r²SCAN predicts that CaNbF6 [No. 2] has a site-averaged Nb spin moment (incl. induced contributions) of 1 μ_B.
r²SCAN gives V4Cr3Rh [P4/mmm] a site-averaged V spin moment (incl. induced contributions) of 1.04 μ_B.
r²SCAN predicts that Ni4Fe4PdS8 [F-43m] has a site-averaged Fe spin moment (incl. induced contributions) of 3.4 μ_B.
r2SCAN+rVV10 predicts that Tl2TcCl4F2 [C2/m] has a site-averaged Tc spin moment (incl. induced contributions) of 3 μ_B.
r2SCAN+U predicts that Cs2MnV2O6Cl2 [No. 35] has a site-averaged Mn spin moment (incl. induced contributions) of 5 μ_B.
r²SCAN gives AgCd(SO4)2 [C2/m] a site-averaged Ag spin moment (incl. induced contributions) of 1 μ_B.
r2SCAN+U gives Bi2ScCrO6 [P21/c] a site-averaged Cr spin moment (incl. induced contributions) of 3 μ_B.
r2SCAN+U predicts that RbMnCr2O8 [No. 2] has a site-averaged Mn spin moment (incl. induced contributions) of 4 μ_B.
r2SCAN+U predicts that FeO(SO4) [No. 15] has a site-averaged Fe spin moment (incl. induced contributions) of 4 μ_B.
r²SCAN gives Ca2GaIrO6 [P21/c] a site-averaged Ir spin moment (incl. induced contributions) of 2 μ_B.
r2SCAN+U gives CaEuTe2 [No. 166] a site-averaged Eu spin moment (incl. induced contributions) of 6.97 μ_B.
r²SCAN predicts that MgAlVO4 [No. 74] has a site-averaged V spin moment (incl. induced contributions) of 1.88 μ_B.
r²SCAN gives LaCrGeO5 [No. 55] a site-averaged Cr spin moment (incl. induced contributions) of 2.94 μ_B.
r²SCAN predicts that CsLiRuF6 [No. 149] has a site-averaged Ru spin moment (incl. induced contributions) of 2 μ_B.
r²SCAN gives Cs2MnSe2 [Ibam] a site-averaged Mn spin moment (incl. induced contributions) of 4.88 μ_B.
r2SCAN+U gives lithium vanadyl arsenate [No. 62] a site-averaged V spin moment (incl. induced contributions) of 1 μ_B.
r²SCAN gives Sr4As2N [No. 139] a site-averaged N spin moment (incl. induced contributions) of 0.52 μ_B.
r2SCAN+U predicts that K2Mn(SeO4)2·2H2O [No. 2] has a site-averaged Mn spin moment (incl. induced contributions) of 5 μ_B.
r²SCAN predicts that Mn(O2)F4 [No. 2] has a site-averaged Mn spin moment (incl. induced contributions) of 4.98 μ_B.
r²SCAN predicts that Cr2MoF8 [No. 12] has a site-averaged Cr spin moment (incl. induced contributions) of 3.46 μ_B and a site-averaged Mo spin moment (incl. induced contributions) of 2.91 μ_B.
r2SCAN+U gives HgMnTeO6 [No. 149] a site-averaged Mn spin moment (incl. induced contributions) of 3 μ_B.
r2SCAN+rVV10 gives Rb2TcBr5Cl [No. 107] a site-averaged Tc spin moment (incl. induced contributions) of 3 μ_B.
r²SCAN gives MnSbO4 [No. 109] a site-averaged Mn spin moment (incl. induced contributions) of 3.99 μ_B.
r²SCAN predicts that NaCrTiS4 [Cm] has a site-averaged Cr spin moment (incl. induced contributions) of 3 μ_B.